Simulation summary

rhombohedral GaTi6C (R-3, #148), point defect C(i) by r2SCAN → E_bind (single C interstitial) 1.11 eV, ΔV on adding one C atom 6.2 Å³, total magnetic moment of the cell with one extra C atom relative to the pristine cell -7.56 μB